DFT results

Be3 Se4 Zn1 [P4̄3m]
functional: r2SCAN
formation energy: -0.9 eV per atom

B1 In2 Pt2 [Immm]
functional: PBEsol
formation energy: -0.2 eV per atom

Bi1 Hf1 Rh1 [F4̄3m]
functional: r2SCAN
formation energy: -0.7 eV per atom

Ga4 Na1 Pb1 Sb3 [P4̄3m]
functional: r2SCAN+rVV10
formation energy: -0.1 eV per atom

Ga2 La1 Rh1 [Cmmm]
functional: r2SCAN
formation energy: -0.8 eV per atom

C1 Fe3 Pd1 [Pm3̄m]
functional: PBEsol
formation energy: 0.0 eV per atom

B4 Co4 Gd1 [P4₂/nmc]
functional: r2SCAN
formation energy: -0.4 eV per atom

Cu4 Mg1 Y5 [P4/mmm]
functional: r2SCAN
formation energy: -0.2 eV per atom

Au1 Ba2 Zn1 [R3m]
functional: r2SCAN+rVV10
formation energy: -0.5 eV per atom

Hg1 Se1 [P4₂/mnm]
functional: r2SCAN+D4
formation energy: -0.2 eV per atom
observed: Hg1 Se1 (α, F-43m): formation enthalpy = -60 kJ/mol (298.15 K, third-law evaluation, gas flow vapour pressure)

Rb4HgP2 [R-3m]
functional: r2SCAN
formation energy: -0.5 eV per atom

Ag1 Mg3 Rh2 Y3 [P6̄2m]
functional: r2SCAN
formation energy: -0.5 eV per atom

Fe1 Mn4 V3 [P4/mmm]
functional: r2SCAN
formation energy: -0.1 eV per atom

SrIn2H2 [P-3m1]
functional: r2SCAN
formation energy: -0.4 eV per atom

Al6 Mo1 Nb1 [Cmmm]
functional: MACE-MPA-0 (machine-learned potential)
formation energy: -0.4 eV per atom

C₉H₁₆N₃O₂P [P2₁]
functional: r2SCAN+rVV10
formation energy: -0.2 eV per atom

CaP [P-62m]
functional: r2SCAN
formation energy: -1.3 eV per atom

In4 Li1 Sr1 [Cmcm]
functional: r2SCAN
formation energy: -0.4 eV per atom

Sr1 Zn1 [Cmcm]
functional: r2SCAN
formation energy: -0.2 eV per atom

Ge4 Mn1 Ru3 [R3]
functional: PET-OMat-S (machine-learned potential)
formation energy: -0.2 eV per atom

SrMg2Ag [Cmcm]
functional: r2SCAN
formation energy: -0.2 eV per atom

Bi1 La5 Sb4 [R3̄m]
functional: r2SCAN+rVV10
formation energy: -1.5 eV per atom

orthorhombic CaH₂
functional: r2SCAN+D4
formation energy: -0.7 eV per atom
observed: formation enthalpy = -45.1 kcal/mol (orthorhombic, C29 type)

Ru4 Ta1 Zr3 [R3̄m]
functional: r2SCAN
formation energy: -0.6 eV per atom

Co6 Fe1 Ga1 [P6̄m2]
functional: r2SCAN
formation energy: 0.0 eV per atom

In1 Sb1 Se3 [Cmc2₁]
functional: r2SCAN+rVV10
formation energy: -0.5 eV per atom

F8 Na2 Pb1 Tc1 [P2/m]
functional: r2SCAN
formation energy: -2.7 eV per atom

Nb1 Sc2 Zn6 [P6/mmm]
functional: r2SCAN
formation energy: -0.3 eV per atom

Co3IrAl2Ga2 [Pmmm]
functional: r2SCAN
formation energy: -0.4 eV per atom

Ni2ZrSn [Fm-3m]
functional: r2SCAN0
formation energy: -0.5 eV per atom

B1 Fe14 Y2 [P4₂/mnm]
functional: r2SCAN0
formation energy: -0.1 eV per atom

Cu6 Mn1 Ta1 [P4/mmm]
functional: PBEsol
formation energy: 0.2 eV per atom